Computed values

Crystal  Functional  Remark  Result
orthorhombic Si2N2O (110)/SiC (110) [F-43m]  r²SCAN+rVV10  -  work of separation (WoS) 2.14 J/m2; closest atomic contact across the interface 1.50 Å; dipole-induced potential shift at the interface 0.00 eV
hexagonal Na3As (10-11)/tetragonal CuGaS2 (103)  r²SCAN+rVV10  -  work of separation (WoS) 1.22 J/m2; closest atomic contact across the interface 2.42 Å; dipole-induced potential shift at the interface -2.81 eV
Pm-3m NbO(110) on R3m GeTe(11-20)  r²SCAN+rVV10  this method failed a lab check: work of separation  work of separation (WoS) 1.34 J/m2
fcc Pt (110)/α-SrTa2O6 (100)  r²SCAN+rVV10  this method failed a lab check: work of separation  work of separation (WoS) 1.53 J/m2
orthorhombic PtSi (101)/orthorhombic SnS (100)  r²SCAN+rVV10  this method failed a lab check: work of separation  work of separation (WoS) 0.97 J/m2
Sb(0001) on RhSi(110) (FeSi structure)  r²SCAN+rVV10  -  interfacial cleavage energy 0.95 J/m2; work of adhesion Wad (at most 2γ_metal) 0.60 J/m2; angle of contact 0 °; equilibrium interfacial distance d0 1.89 Å
orthorhombic Ca2SnO4 (101)/cubic AlP (110)  r²SCAN+rVV10  -  work of separation (WoS) 1.38 J/m2; closest atomic contact across the interface 1.75 Å; dipole-induced potential shift at the interface -1.75 eV
Rh (111) coating on MnP-type NiSi (111)  r²SCAN+rVV10  this method failed its lab check  interfacial cleavage energy 4.70 J/m2; work of adhesion Wad (at most 2γ_metal) 4.70 J/m2; angle of contact 40 °
tetragonal HgCdTe2 (100) [zincblende (110)]/tetragonal InGaP2 (112) [zincblende (110)]  r²SCAN+rVV10  -  work of separation (WoS) 0.563 J/m2; closest atomic contact across the interface 2.46 Å; dipole-induced potential shift at the interface -0.0885 eV
two-layer LiSbO2  r²SCAN+rVV10  -  reversible work of separation per unit interface area 0.274 J/m2; tangential interface stiffness (Kt) 7.2 GPa/nm; interlayer gap between outermost atomic planes 3.473 Å
Ag (111) coating on pseudobrookite-type Ta3N5 (011)  r²SCAN+rVV10  this method failed its lab check  interfacial cleavage energy 0.97 J/m2; work of adhesion Wad (at most 2γ_metal) 0.97 J/m2; angle of contact 103 °
tetragonal Ta5Ge3 (110)/tetragonal InGaSb2 (100) [zincblende (110)]  r²SCAN+rVV10  this method failed a lab check: work of separation  work of separation (WoS) 2.36 J/m2